Simulation summary

crystal & symmetry & functional & result \\
\hline
La-Co-Sn compound La3CoSn3 & No. 12 & DFT-r2SCAN & ΔE_hull 84 meV/atom; cohesive energy 4.46 eV atom⁻¹; D(E_F) 0.36 per eV per atom; band value of the electronic specific heat coefficient 6.02 mJ/(mol K²); volumetric mass density 6.83 g/cc; ΔE_f with SOC -0.707 eV atom⁻¹ \\
holmium rhenium boride (Ho3ReB7) & No. 63 & DFT-r2SCAN & ΔE_hull 0.0 meV/atom; D(E_F) 0.30 per eV per atom; band value of the electronic specific heat coefficient 7.9 mJ/(mol K²); volumetric mass density 9.79 g/cc; total magnetic moment without the 4f contribution 0.24 μB per formula unit \\